Compound & Space group & Theory & Remark & Result \\
\hline
CeB3CN3 & P-62c & DFT (PBE) & - & magnetic moment 0.00 μB/formula unit \\
FePt$_2$Au & No. 166 & DFT (r2SCAN) & other calculations of this phase find no net moment & net magnetic moment 3.77 μB per formula unit \\
HgF2 & Fm-3m & optB86b-vdW & - & total magnetic moment 0.00 μB per formula unit \\
In$_2$WO$_7$ & No. 87 & r2SCAN+rVV10 & - & magnetic moment 0.00 μB/formula unit \\
Pd$_4$Be$_3$Si & No. 227 & DFT (r2SCAN) & - & total spin moment per formula unit 0.00 μB \\
NdMg & No. 221 & DFT (r2SCAN) & 4f moments left out & magnetic moment 0.00 μB/formula unit \\
Sr8Y4CuW3O24 & I4/mmm & r2SCAN+U+rVV10 & - & total moment μ$_{tot}$ 0.00 μB per formula unit \\
Mg$_3$NiMo$_4$N$_8$ & No. 194 & DFT (r2SCAN) & - & magnetic moment per formula unit 0.00 μB \\